First-principles data

rubidium potassium cadmium hydride (RbK2CdH5) (space group I4/mcm, No. 140) was studied in r2SCAN, where its volume of the unit cell equals 699.5 Å³ and its number of atoms in the cell equals 36.
Within HSE06, Lu3LiAl2 (space group P4/mmm) is found to have a unit cell volume of 135.7 Å³ and a number of formula units Z of 1.
Within r2SCAN, lanthanum copper germanide (LaCuGe2) (space group Cmcm, No. 63) is found to have a unit cell volume (16 atoms) of 322.1 Å³ and a volume per atom of 20.13 Å³.
Within PBEsol, TiRu3O8 (space group P2/m) is found to have a volume of the unit cell of 124.1 Å³ and a number of atoms in the cell of 12.
lithium rubidium sodium sulfide (LiRbNa2S2) (space group P4mm, No. 99) was studied in PBEsol, where its cell volume V equals 147.2 Å³ and its number of atoms in the cell equals 6.
copper aluminum ditelluride (space group R3m, No. 160) was studied in HSE06, where its cell volume (hexagonal axes, 12 atoms) equals 333.6 Å³.
Within PET-MAD-S 1.6 (machine-learned potential), B2PSb (space group P3m1, No. 156) is found to have a cell volume (Z = 1) of 59.06 Å³.
NaMgAgF6 (space group P312) was studied in r2SCAN, where its volume of the conventional unit cell (Z = 1) equals 118.2 Å³ and its volume per atom equals 13.13 Å³.
Ni5B3O9F (space group Cm, No. 8) was studied in PBE+U, where its unit-cell volume equals 353.5 Å³ and its number of atoms in the cell equals 36.
mullite-type BiMn2O5 was studied in r²SCAN+D4, where its unit cell volume (32 atoms) equals 366.4 Å³.
Within SevenNet-l3i5 (machine-learned potential), TiGeSi2O8 (space group Immm, No. 71) is found to have a unit cell volume of 217.0 Å³, a number of atoms in the cell of 24 and a volume per atom of 9.041 Å³.
barium manganese fluoride (BaMnF6) (space group Cmme, No. 67) was studied in PBE+U, where its cell volume V equals 475.2 Å³ and its number of atoms in the cell equals 32.
strontium tin antimonide (Sr2SnSb2) (space group Immm, No. 71) was studied in PET-OMAD-S (machine-learned potential), where its unit cell volume equals 314.1 Å³ and its number of formula units Z equals 2.
D022 VAl3 (space group I4/mmm) was studied in PET-OMAD-S (machine-learned potential), where its unit cell volume equals 115.1 Å³, its number of formula units Z equals 2 and its volume per atom equals 14.39 Å³.
tungsten phosphide (W2P3) (space group C2/m, No. 12) was studied in r2SCAN, where its volume of the unit cell equals 311.2 Å³ and its number of formula units Z equals 4.
Within PBEsol, intermetallic Ir3Co4Rh (space group P4mm, No. 99) is found to have a unit cell volume of 97.60 Å³ and a number of formula units Z of 1.
manganese platinum antimonide (MnPtSb) (space group P-43m, No. 215) was studied in PBEsol, where its cell volume equals 238.1 Å³ and its number of formula units Z equals 4.
Rb3As5O9 (space group P31m, No. 157) was studied in SevenNet-l3i5 (machine-learned potential), where its unit cell volume equals 374.7 Å³ and its number of formula units Z equals 1.
Within PBEsol, InAlGaAs2P (space group Cm) is found to have a cell volume V (Z = 4) of 566.7 Å³.
Nd3ON2 (space group P-3m1, No. 164) was studied in r2SCAN, where its unit cell volume equals 225.7 Å³ and its number of atoms in the cell equals 12.
Within PBEsol, zirconium titanium nitride (Zr31TiN32) (space group Pm-3m, No. 221) is found to have a unit-cell volume of 750.1 Å³, a number of atoms in the cell of 64 and a volume per atom of 11.72 Å³.
Within PET-OMat-S (machine-learned potential), intermetallic Sc3CoAg2 (space group P4/mmm, No. 123) is found to have a unit cell volume of 111.5 Å³, a number of atoms in the cell of 6 and a volume per atom of 18.59 Å³.
Within PBEsol, indium aluminum sulfide (InAlS2) (space group Pnma, No. 62) is found to have a unit cell volume of 367.8 Å³ and a number of formula units Z of 4.
lutetium nickel carbide (LuNiC2) (space group Amm2, No. 38) was studied in r2SCAN, where its unit-cell volume (Z = 2) equals 91.36 Å³.
intermetallic HfRh (space group Pm-3m, No. 221) was studied in r2SCAN, where its conventional cell volume equals 34.34 Å³, its number of atoms in the cell equals 2 and its volume per atom equals 17.17 Å³.
calcium selenate (space group I41/a, No. 88) was studied in HSE06, where its unit cell volume (24 atoms) equals 300.2 Å³ and its volume per atom equals 12.51 Å³.
intermetallic Mg2YCu2 (space group I4/mmm, No. 139) was studied in HSE06, where its unit cell volume (10 atoms) equals 199.0 Å³.
strontium rhodium fluoride (SrRhF5) (space group P21/c, No. 14) was studied in r2SCAN, where its cell volume V (56 atoms) equals 757.1 Å³.
intermetallic NbPd6Cu (space group Amm2, No. 38) was studied in PBEsol, where its conventional cell volume (Z = 6) equals 692.6 Å³.
Within r2SCAN, zirconium thallium carbide (Zr5Tl4C4) (space group P-3m1, No. 164) is found to have a cell volume of 241.5 Å³, a number of formula units Z of 1 and a volume per atom of 18.58 Å³.
Within PBEsol, orthorhombic tungsten diphosphide is found to have a conventional cell volume (12 atoms) of 173.9 Å³.
Within r²SCAN+rVV10, Cs6SBr4 (space group R-3c, No. 167) is found to have a unit-cell volume (hexagonal axes, 66 atoms) of 2944 Å³.